In6SbPTe4 in C2/m | r²SCAN | cell volume 672.6 Å³ | number of atoms in the cell 24
Cs3RbSi4 in Cc, #9 | r²SCAN | cell volume (32 atoms) 1234 Å³ | volume per atom 38.55 Å³
VMo2Re in Immm | r²SCAN | conventional cell volume 117.9 Å³ | number of atoms in the cell 8
Sc3SiO in P4/mbm | HSE | unit cell volume 159.7 Å³ | number of atoms in the cell 10 | volume per atom 15.97 Å³